First-principles data

| crystal | space group | theory | remark | result |
|---|---|---|---|---|
| BaSrCo₂Ga₂Sn₄ | Amm2, orthorhombic | r2SCAN | - | unit cell volume (20 atoms) 464.8 Å³; volume per atom 23.24 Å³ |
| BaPtSn | P6̄m2, hexagonal | HSE06 | - | conventional cell volume (3 atoms) 89.57 Å³ |
| Sc3ZrSn2 | P-4m2 | LDA | - | volume of the unit cell (Z = 1) 132.5 Å³ |
| Sr3FeNb2O9 | P-1 | r2SCAN+U | - | unit cell volume (Z = 1) 195.8 Å³ |
| Li₂Zr₄N₅ | P3̄m1, trigonal | r2SCAN | - | volume of the conventional unit cell 122.8 Å³; number of atoms in the cell 11 |
| Cu6GaSn | P-6m2 | r2SCAN | - | volume of the unit cell 105.1 Å³; number of atoms in the cell 8; volume per atom 13.14 Å³ |
| CaAlF₆ | Fm3̄m, cubic | PBEsol | - | volume of the conventional unit cell (32 atoms) 525.7 Å³ |
| MgPbF₆ | R3̄, rhombohedral | r2SCAN+SOC | - | volume of the conventional unit cell (hexagonal axes) 329.0 Å³; number of formula units Z 3 |
| LuCo₃Cu₂ | P6/mmm, hexagonal | r2SCAN | - | cell volume 81.84 Å³; number of atoms in the cell 6 |
| orthorhombic tridymite (SiO2) | C2221 | PBEsol | - | unit cell volume 367.5 Å³; number of formula units Z 8 |
| InGa7Se8 | P-42m | PBEsol | - | unit cell volume 364.0 Å³; number of formula units Z 1 |
| Cr5CoGa3 | I4mm | PBEsol | - | cell volume (Z = 2) 216.7 Å³; volume per atom 12.04 Å³ |
| Mg₃MnTe₄ | P3̄m1, trigonal | r2SCAN+rVV10 | - | volume of the conventional unit cell (Z = 1) 205.4 Å³ |
| Sr2SnO4 | Cmce | rigid-ion Morse (force field) | doubtful | volume of the conventional unit cell 420.7 Å³; number of atoms in the cell 28 |
| TaMoN | P4/nmm, tetragonal | MACE-MPA-0 (machine-learned potential) | - | unit cell volume (6 atoms) 73.50 Å³ |
| CdZnTeSe | Pmm2, orthorhombic | revPBE | - | unit-cell volume 121.2 Å³; number of formula units Z 1 |